Simulation summary

We ran r²SCAN+rVV10 on BaScP (space group P4/nmm) and found that its E_form is -1.11 eV per atom.

When AgPbSeF (space group P4/nmm, no. 129) is calculated with DFT-PBEsol, the E_form is -1.03 eV per atom.

When ScTaO4 (space group Pnc2) is calculated with RPA@r²SCAN, the E_form is -3.43 eV per atom.

When La3CdAlS7 (space group P6_3, no. 173) is calculated with DFT-HSE06, the E_form is -1.91 eV per atom.

When CuFeS2 (space group I-42d) is calculated with r²SCAN+rVV10, the E_form is -0.53 eV per atom. Measurements on it find a formation enthalpy of -45.5 kcal/mol, or -0.493 eV/atom (298 K).

When Nb2Al3 (space group Fdd2, no. 43) is calculated with DFT-r2SCAN, the E_form is -0.38 eV per atom.

When Sr5PdAu2 (space group I4/mcm, no. 140) is calculated with DFT-r2SCAN, the E_form is -0.57 eV per atom.

We ran DFT-HSE06 on B20 RuGe (space group P2_13, no. 198) and found that its E_form is -0.46 eV per atom.

We ran r²SCAN+U on MoF3 (molybdenum trifluoride) (space group R32, no. 155) and found that its E_form is -2.69 eV per atom.

We ran DFT-r2SCAN on Sr2InGa3S8 (space group P222) and found that its E_form is -1.31 eV per atom.

We ran DFT-r2SCAN on Pd8SbTe2 (space group C2/m, no. 12) and found that its E_form is -0.32 eV per atom.

When C32H18F20O6U (space group P-1, no. 2) is calculated with r²SCAN+rVV10, the E_form is -0.76 eV per atom.

We ran DFT (LDA) on Li6Nb2O7 (space group P-1) (remark: doubtful: it includes the strain energy of another functional's geometry) and found that its E_form is -2.55 eV per atom.

We ran B3LYP on TiZn8In7P8S8 (space group R3m, no. 160) and found that its E_form is -0.68 eV per atom.

When CuZn11Mo12O48 (space group P1, no. 1) is calculated with r²SCAN+U, the E_form is -1.86 eV per atom.

We ran HSE06+D3(BJ) on Mg2Al2Se3Te2 (space group P-3m1, no. 164) (remark: doubtful: it includes the strain energy of another functional's geometry) and found that its E_form is -1.00 eV per atom.

When ordered GaSe0.5S0.5 (space group P2_1/m, no. 11) is calculated with DFT (LDA), the E_form is -0.63 eV per atom.

When ordered Ta0.5Nb0.5C (space group P-6m2, no. 187) is calculated with RPA@r²SCAN, the E_form is -0.46 eV per atom.

When La2Ni4InSb3 (space group P-4m2, no. 115) is calculated with DFT-r2SCAN, the E_form is -0.71 eV per atom.

We ran DFT-r2SCAN on Mn2RhCu (space group Pmm2, no. 25) and found that its E_form is -0.21 eV per atom.

When Ni9Rh2O12 (space group C2/m, no. 12) is calculated with r²SCAN+U, the E_form is -1.12 eV per atom.

When BaNi3Au2 (space group P6/mmm, no. 191) is calculated with DFT-r2SCAN, the E_form is -0.12 eV per atom.

We ran r²SCAN+rVV10 on Cs4Ag2BiSb (space group Amm2) and found that its E_form is -0.47 eV per atom.

When KBe2(BO3)F2 (potassium beryllium fluoroborate) (space group R-3c, no. 167) is calculated with DFT-r2SCAN, the E_form is -3.04 eV per atom.

We ran DFT-r2SCAN on Zr2FeCo3 (space group R-3m) and found that its E_form is -0.22 eV per atom.

When OsSe6 (space group P2_1, no. 4) is calculated with r²SCAN+rVV10, the E_form is -0.08 eV per atom.

When Cd2FeSbO6 (space group R3) is calculated with DFT-r2SCAN, the E_form is -1.52 eV per atom.

We ran DFT-r2SCAN on Sc2Ru2In (space group Immm) and found that its E_form is -0.44 eV per atom.

When Ru4Zn2SnGe (space group P4/mmm) is calculated with DFT-r2SCAN, the E_form is -0.10 eV per atom.

When Zn3Al5 (space group P-1, no. 2) is calculated with DFT-r2SCAN, the E_form is 0.09 eV per atom.

We ran DFT-HSE06 on Ga3AlAsSb3 (space group Pmm2) and found that its E_form is -0.31 eV per atom.

We ran r²SCAN+rVV10 on Na2DyTmTe4 (space group P2/m) and found that its E_form is -1.56 eV per atom.